DFT results

Q: What does r2SCAN give for monoclinic PbYAgS3 (C2/m, monoclinic)?
A: The mean Bader charge (Ag) is 0.38 e, the mean Bader charge (Pb) is 1.15 e, the mean Bader charge (Y) is 2.03 e and the mean Bader charge (S) is -1.19 e.

Task: estimate the r2SCAN result for a tetragonal Y2CdGe2(211) slab (P4/mbm, tetragonal).
Answer: work function 3.69 eV

Q: What does r2SCAN give for monoclinic Mg4IrGe (C2/c, monoclinic)?
A: The unscreened plasma energy of free electrons is 3.05 eV, the least unscreened plasma energy over polarisations is 2.75 eV, the lowest plasmon is 12.86 eV, the plasmonic quality −ε1/ε2 at 633 nm is 0.03, the sunlight absorbed by an opaque piece is 44 % and the daylight through a 10 nm film is 24 %.

Task: estimate the r2SCAN result for trigonal Mg4Nb2O9 (P-3c1, trigonal).
Answer: Frohlich mass (hole) 2.7 m_e and Frohlich mass (electron) 1.6 m_e

Q: What does r2SCAN+U give for tetragonal MgNiO2 (P4/mmm, tetragonal)?
A: The net moment is 0.00 μB/atom.

Q: What does r2SCAN give for tetragonal La2Pt3ZnP4 (P-4m2, tetragonal)?
A: The colour CIELAB (L*) is 72, the colour CIELAB (a*) is 1, the colour CIELAB (b*) is -1 and the colour CIELAB (C*) is 2.

Task: estimate the MS2 result for trigonal V2O (P-3m1, trigonal).
Answer: volume 10.4 Å³/atom

Q: What does PBEsol give for BaVNiP2 (I-4m2) (remark: without LO-TO splitting)?
A: The top optical phonon is 419 cm-1.